Compound	Symmetry	System	Functional	Sb IS vs. InSb [mm/s]	Electric quadrupole interaction parameter eQV_zz for antimony [mm/s]	EFG V$_{zz}$ (Sb) [×10²¹ V/m²]	Antimony electric field gradient (EFG) asymmetry parameter
SrMg$_2$Sb$_2$	P$\bar{3}$m1, No. 164	121Sb Mössbauer effect	r2SCAN+rVV10	1.60	-0.08	0.181	0.00